Q: What does r²SCAN give for MgCd in Pmma?
A: The perceptual lightness L* is 94, the a* (CIELAB colour) is -1, the b* is 1 and the CIELAB chroma is 2.

Task: estimate the r²SCAN result for YTi4N6 in #63.
Answer: perceptual lightness L* 63, a* (CIELAB colour) -1, b* -10 and CIELAB chroma 10

Q: What does r²SCAN give for Ta2W5Mo5 in C2/m?
A: The perceptual lightness L* is 80, the a* (CIELAB colour) is 2, the b* is 1 and the CIELAB chroma is 2.

Task: estimate the r²SCAN result for Ag2PdSn in #216.
Answer: perceptual lightness L* 66, a* (CIELAB colour) 37, b* -11 and CIELAB chroma 39

Task: estimate the r²SCAN result for YbPt in Pnma.
Answer: perceptual lightness L* 77, a* (CIELAB colour) 0.00, b* 3 and CIELAB chroma 3

Q: What does r²SCAN give for CrCo5P in #123?
A: The perceptual lightness L* is 84, the a* (CIELAB colour) is 0.00, the b* is 1 and the CIELAB chroma is 1.

Task: estimate the r²SCAN result for Sc3Rh4Ga2 in #164.
Answer: perceptual lightness L* 75, a* (CIELAB colour) 4, b* 6 and CIELAB chroma 7

Q: What does r2SCAN+rVV10 give for PdTeS in #156?
A: The perceptual lightness L* is 88, the a* (CIELAB colour) is -1, the b* is 1 and the CIELAB chroma is 1.

Task: estimate the r²SCAN result for La2Pt2Ag in #127.
Answer: perceptual lightness L* 71, a* (CIELAB colour) 6, b* -3 and CIELAB chroma 7

Task: estimate the r²SCAN result for CaNi4AsP2 in #123.
Answer: perceptual lightness L* 69, a* (CIELAB colour) -1, b* 0.00 and CIELAB chroma 1

Q: What does r²SCAN give for NpPtPH in #156?
A: The perceptual lightness L* is 68, the a* (CIELAB colour) is 4, the b* is -1 and the CIELAB chroma is 4.

Q: What does r²SCAN give for Sc4Rh2ZnGa in #166?
A: The perceptual lightness L* is 62, the a* (CIELAB colour) is 10, the b* is -10 and the CIELAB chroma is 14.